Computed values

Calculations on ScOBr (No. 59) with r2SCAN+rVV10 yield a rms displacement along one axis at 0 K (Sc) of 0.042 Å, a rms displacement along one axis at 0 K (O) of 0.054 Å and a rms displacement along one axis at 0 K (Br) of 0.052 Å. With r2SCAN+rVV10, we obtain for zinc-blende InP (F-43m) a rms displacement along one axis at 0 K (In) of 0.041 Å and a rms displacement along one axis at 0 K (P) of 0.049 Å. Calculations on Ca2SnIrO6 (P21/c) with DFT-r2SCAN yield a rms displacement along one axis at 0 K (Ca) of 0.047 Å, a rms displacement along one axis at 0 K (Sn) of 0.029 Å, a rms displacement along one axis at 0 K (Ir) of 0.025 Å and a rms displacement along one axis at 0 K (O) of 0.056 Å. With DFT-r2SCAN, we obtain for CuMnCrS4 (No. 74) a rms displacement along one axis at 0 K (Cu) of 0.046 Å, a rms displacement along one axis at 0 K (Mn) of 0.041 Å, a rms displacement along one axis at 0 K (Cr) of 0.041 Å and a rms displacement along one axis at 0 K (S) of 0.048 Å. With DFT-r2SCAN, we obtain for CuGaTeS (No. 9) a rms displacement along one axis at 0 K (Cu) of 0.052 Å, a rms displacement along one axis at 0 K (Ga) of 0.044 Å, a rms displacement along one axis at 0 K (Te) of 0.037 Å and a rms displacement along one axis at 0 K (S) of 0.050 Å. Calculations on MoTeSe (No. 160) with r2SCAN+rVV10 yield a rms displacement along one axis at 0 K (Mo) of 0.033 Å, a rms displacement along one axis at 0 K (Te) of 0.034 Å and a rms displacement along one axis at 0 K (Se) of 0.038 Å. With r2SCAN+rVV10, we obtain for C7H7NO6Zn (C2/c) a rms displacement along one axis at 0 K (N) of 0.059 Å, a rms displacement along one axis at 0 K (H) of 0.133 Å, a rms displacement along one axis at 0 K (Zn) of 0.048 Å, a rms displacement along one axis at 0 K (C) of 0.059 Å and a rms displacement along one axis at 0 K (O) of 0.071 Å. With DFT-r2SCAN, we obtain for cristobalite-type GeO2 (No. 92) a rms displacement along one axis at 0 K (Ge) of 0.039 Å and a rms displacement along one axis at 0 K (O) of 0.063 Å.